Calculated properties

crystal & space group & method & result \\
\hline
TaNb$_{2}$WSi$_{4}$ & R3m & PBE & unit-cell volume (hexagonal axes) 403.0 Å³; number of formula units Z 3 \\
ordered GeSe$_{0.5}$S$_{1.5}$ & C2 & r2SCAN & cell volume V (12 atoms) 303.2 Å³; volume per atom 25.27 Å³ \\
LiRhS$_{2}$ & R$\bar{3}$m & r²SCANh & volume of the conventional unit cell (hexagonal axes, 12 atoms) 190.0 Å³ \\
La$_{2}$Zn$_{15}$Ga$_{2}$ & R$\bar{3}$m & r2SCAN & unit-cell volume (hexagonal axes, Z = 3) 937.6 Å³ \\
TmMn2Ge2 & I4/mmm & PBEsol & unit cell volume (10 atoms) 161.0 Å³; volume per atom 16.10 Å³ \\
KAlF$_{4}$ & P4/mbm & r²SCAN+rVV10 & unit cell volume 152.9 Å³; number of atoms in the cell 12; volume per atom 12.74 Å³ \\
Ni$_{2}$Cu$_{9}$Ga$_{2}$Sb & Amm2 & PBE & conventional cell volume (Z = 2) 362.0 Å³ \\
α-Ti & - & vdW-DF3-opt2 & cell volume V 33.79 Å³; number of atoms in the cell 2; volume per atom 16.89 Å³ \\
Y$_{5}$NiS$_{4}$ & I4/m & PBEsol & volume of the unit cell (Z = 2) 410.7 Å³; volume per atom 20.54 Å³ \\
Ba$_{3}$PO$_{2}$N$_{2}$H & Pnma & r2SCAN & conventional cell volume (36 atoms) 617.4 Å³ \\
Na3As-type Li$_{3}$P & - & MACE-MPA-0 (machine-learned potential) & unit cell volume (Z = 2) 118.3 Å³ \\
ilmenite MgSnO$_{3}$ & - & r2SCAN & unit cell volume (hexagonal axes) 338.6 Å³; number of formula units Z 6 \\
rock salt RbF & - & PBE & unit cell volume (8 atoms) 187.5 Å³; volume per atom 23.43 Å³ \\
Sb$_{2}$SeO$_{6}$ & Ccce & r2SCAN & volume of the conventional unit cell (Z = 4) 471.9 Å³; volume per atom 13.11 Å³ \\
norsethite BaMgC$_{2}$O$_{6}$ & R$\bar{3}$m & LAK & volume of the conventional unit cell (hexagonal axes) 366.4 Å³; number of formula units Z 3; volume per atom 12.21 Å³ \\
TaWCo$_{4}$ & P$\bar{6}$m2 & PET-OMat-S (machine-learned potential) & unit cell volume (Z = 2) 148.0 Å³ \\
Ba$_{3}$Y$_{2}$O$_{5}$F$_{2}$ & I4/mmm & SevenNet-0 (machine-learned potential) & conventional cell volume 450.7 Å³; number of formula units Z 2; volume per atom 18.78 Å³ \\
LiUNpSe$_{4}$ & Imma & r²SCAN+rVV10 & volume of the conventional unit cell (28 atoms) 817.0 Å³; volume per atom 29.18 Å³ \\
Sc3Sn4B & C2 & r2SCAN & unit-cell volume 2739 Å³; number of atoms in the cell 128 \\
Nb$_{5}$C$_{2}$N$_{3}$ & Immm & PBE & unit cell volume 220.0 Å³; number of atoms in the cell 20; volume per atom 11.00 Å³ \\
Cu$_{3}$VO$_{4}$ & I$\bar{4}$2m & r2SCAN & cell volume V 183.6 Å³; number of atoms in the cell 16 \\
Fe$_{4}$Co$_{4}$BeAl$_{3}$Si$_{4}$ & P$\bar{4}$3m & r2SCAN & cell volume 165.0 Å³; number of formula units Z 1 \\
ZnNi$_{2}$O$_{3}$ & P$\bar{3}$m1 & r²SCAN+U & cell volume V (6 atoms) 56.04 Å³ \\
MgCd$_{3}$HgO$_{5}$ & Cm & r2SCAN & conventional cell volume (20 atoms) 255.5 Å³ \\
CsLuMo2O8 & P-3m1 & HSE06 & unit cell volume (12 atoms) 258.1 Å³; volume per atom 21.51 Å³ \\
Mn$_{2}$AuSnS$_{4}$ & I$\bar{4}$2m & MACE-MPA-0 (machine-learned potential) & unit cell volume (Z = 2) 369.8 Å³ \\
CuSeS$_{8}$ & C2 & PBE & volume of the conventional unit cell 1523 Å³; number of formula units Z 4 \\
Hf$_{3}$NbRh$_{2}$ & P4/mmm & r2SCAN & cell volume V (6 atoms) 108.2 Å³; volume per atom 18.03 Å³ \\
LaNiZnGe & R3m & PET-OMat-S (machine-learned potential) & cell volume V (hexagonal axes, Z = 3) 238.9 Å³; volume per atom 19.91 Å³ \\
HgZn$_{3}$Te$_{4}$ & R3m & Stillinger-Weber (force field) & volume of the conventional unit cell (hexagonal axes) 710.9 Å³; number of formula units Z 3; volume per atom 29.62 Å³ \\
LiCu$_{6}$Cd & P4/mmm & PBEsol & unit cell volume 98.46 Å³; number of formula units Z 1 \\
CsRb$_{2}$MgBr$_{5}$ & Immm & PET-MAD-S 1.6+D3(BJ) (machine-learned potential) & cell volume V (Z = 2) 653.5 Å³; volume per atom 36.30 Å³ \\